Calculated properties

## Ag3Cs2FrSb2 (R-3m)
r²SCAN results
bulk modulus K: 18 GPa

## ZrCr2SbO8 (Cmmm)
r2SCAN+U results
bulk modulus K: 218 GPa

## Y3Co3Ga8 (Immm)
r²SCAN results
bulk modulus K: 98 GPa

## filled skutterudite Ru4CeAs12
r²SCAN results
bulk modulus K: 137 GPa

## spinel Mn2TiO4 (Fd-3m)
r2SCAN+U results
bulk modulus K: 163 GPa

## Au3YLa (P4/nmm)
r²SCAN results
bulk modulus K: 84 GPa

## SbTeSe4 (P2/m)
r2SCAN+rVV10 results
bulk modulus K: 34 GPa

## RbTaP2O8 (C2/m)
r²SCAN results
bulk modulus K: 33 GPa

## YRhPd4 (Cmmm)
r²SCAN results
bulk modulus K: 160 GPa

## AlLiK2H6 (R-3m)
r²SCAN results
bulk modulus K: 28 GPa

## ordered Ta0.5Nb0.5P (Pc)
GGA-PBEsol results
bulk modulus K: 212 GPa

## Hf2Y3RbO9 (P2_1)
r2SCAN+rVV10 results
bulk modulus K: 133 GPa